With r²SCAN, we obtain for monoclinic CaMg(AsO$_4$)F in C2/c, #15 an electron Frohlich coupling of 2.96, an electron polaron binding of 168 meV, an electron polaron mass of 0.92 m_e and a mean longitudinal polar phonon of 54 meV. With SevenNet-0 (machine-learned potential), we obtain for Cr3Si-type Ti$_3$Pt (under 3 GPa pressure) a lowest optical phonon at the zone centre (negative if imaginary) of 74.59 cm⁻¹.